tetragonal HfO2
functional: DFT (r2SCAN)
unit cell volume (Z = 2): 66.35 Å³

CsMnFeSe3 in C2221
functional: DFT (r2SCAN)
volume of the unit cell: 719.8 Å³
number of formula units Z: 4

HgTaOF4 in P-1
functional: r²SCAN+rVV10
unit cell volume (14 atoms): 214.8 Å³
volume per atom: 15.34 Å³

Mg2PtPd in Fm-3m
functional: DFT (PBE)
volume of the unit cell (16 atoms): 256.0 Å³

ZrMn6AlIn5 in P-6m2
functional: PET-OMat-S (machine-learned potential)
unit cell volume (13 atoms): 225.5 Å³

TaW in Fd-3m
functional: DFT (PBEsol)
cell volume V (16 atoms): 264.1 Å³

In3AlSe5S in P31
functional: r²SCAN+rVV10
cell volume: 819.9 Å³
number of formula units Z: 3

MgY3O in Pm-3m
functional: MACE-MPA-0 (machine-learned potential)
unit-cell volume (Z = 1): 113.8 Å³

Cu2HfS2Se in C2/m
functional: DFT (r2SCAN)
volume of the unit cell (Z = 4): 476.3 Å³

GeSi5 in I-4m2
functional: PET-OMAD-S (machine-learned potential)
unit cell volume (12 atoms): 244.9 Å³

YNi in P63/mmc
functional: hybrid DFT (HSE06)
unit-cell volume (4 atoms): 82.94 Å³

TiWCl6 in C2
functional: r²SCAN+U
cell volume: 413.0 Å³
number of formula units Z: 2